Simulation summary

We ran SevenNet-l3i5+D3(BJ) (machine-learned potential) on monoclinic Pb2SiGeO8 in Pm and found that its conventional cell volume is 135.2 Å³ and its number of formula units Z is 1.